DFT results

DFT-PBEsol predicts that Ag1 Cu1 Ga2 Se1 Te3 (Cm) has a ΔE relative to the P1 ordered structure (67% unlike pairs) of 13.94 meV per atom.